Sn<sub>3</sub>Ni<sub>27</sub>Li<sub>10</sub>O<sub>40</sub> (P1); r2SCAN+U; volume of the unit cell (80 atoms) 734.4 Å³; volume per atom 9.180 Å³